- CsBaCrO₄ [P2₁/m]: r²SCAN+U magnitude of the Ba quadrupole coupling constant 36.3 MHz, highest Ba NQR frequency 19.1 MHz, electric field gradient (EFG) Vzz at chromium nuclei 8.06 ×10²¹ V/m², (Vxx − Vyy)/Vzz at the Cr site 0.05, magnitude of the Cr quadrupole coupling constant 29.2 MHz, highest Cr NQR frequency 14.6 MHz